Calculated properties

formula, symmetry, method, result
silver magnesium tin selenide (Ag2MgSnSe4), "I-42m, no. 121", r²SCAN+rVV10, cell volume V (Z = 2) 431.5 Å³
half-Heusler HfPtGe, -, GGA-PBEsol, cell volume V 227.0 Å³; number of formula units Z 4
AgPuO4, Cmmm, r²SCAN, cell volume (Z = 2) 169.2 Å³
yttrium copper selenide (YCuSe2), "C2/m, no. 12", LDA, volume of the unit cell 342.7 Å³; number of formula units Z 4; volume per atom 21.42 Å³
sodium manganese palladium oxide (NaMnPdO4), "Imma, no. 74", r²SCAN+U, cell volume V 332.6 Å³; number of formula units Z 4; volume per atom 11.88 Å³
AgYS2, R-3m, SevenNet-l3i5 (machine-learned potential), "unit cell volume (hexagonal axes, Z = 3) 260.4 Å³"
silver tantalum telluride (AgTa2Te4), "Pm, no. 6", HSE, unit cell volume 182.1 Å³; number of atoms in the cell 7
Zr-Rh-Cu compound ZrRh2Cu, "Fm-3m, no. 225", r²SCAN-L, unit cell volume 245.1 Å³; number of atoms in the cell 16